r2SCAN run on MnPr2BaS5 (I4/mcm, #140), evaluated at temperature T = 300 K finished: cubic anharmonic force as a percentage of the harmonic force at classical thermal displacements = 18, percentage of the inverse lifetime of heat-carrying phonons due to four-phonon collisions = 11, percentage of lattice thermal conductivity from wave-like tunnelling = 20
r2SCAN+rVV10 run on ZnCaSrSb2 (Cmc21, #36), evaluated at temperature T = 600 K finished: cubic anharmonic force as a percentage of the harmonic force at classical thermal displacements = 28, percentage of the inverse lifetime of heat-carrying phonons due to four-phonon collisions = 19, percentage of lattice thermal conductivity from wave-like tunnelling = 21
r2SCAN run on Cu3AsSe2S2 (Fmm2), at 300 K finished: cubic anharmonic force as a percentage of the harmonic force at classical thermal displacements = 25, percentage of the inverse lifetime of heat-carrying phonons due to four-phonon collisions = 12, percentage of lattice thermal conductivity from wave-like tunnelling = 3
r2SCAN run on Mg2SrO3 (Immm, #71), evaluated at temperature T = 600 K finished: cubic anharmonic force as a percentage of the harmonic force at classical thermal displacements = 20, percentage of the inverse lifetime of heat-carrying phonons due to four-phonon collisions = 17, percentage of lattice thermal conductivity from wave-like tunnelling = 10
r2SCAN+rVV10 run on ordered Cd0.5Zn0.5Te (Cm, #8), evaluated at temperature T = 300 K finished: cubic anharmonic force as a percentage of the harmonic force at classical thermal displacements = 23, percentage of the inverse lifetime of heat-carrying phonons due to four-phonon collisions = 24, percentage of lattice thermal conductivity from wave-like tunnelling = 2
r2SCAN run on AlNd2O3N (I4mm, #107), evaluated at temperature T = 600 K finished: cubic anharmonic force as a percentage of the harmonic force at classical thermal displacements = 15, percentage of the inverse lifetime of heat-carrying phonons due to four-phonon collisions = 15, percentage of lattice thermal conductivity from wave-like tunnelling = 15
r2SCAN run on HgCuAgSiSe4 (I-4, #82), evaluated at temperature T = 300 K finished: cubic anharmonic force as a percentage of the harmonic force at classical thermal displacements = 23, percentage of the inverse lifetime of heat-carrying phonons due to four-phonon collisions = 32, percentage of lattice thermal conductivity from wave-like tunnelling = 17
r2SCAN run on GaMgN (P4/nmm, #129), evaluated at temperature T = 600 K finished: cubic anharmonic force as a percentage of the harmonic force at classical thermal displacements = 23, percentage of the inverse lifetime of heat-carrying phonons due to four-phonon collisions = 18, percentage of lattice thermal conductivity from wave-like tunnelling = 7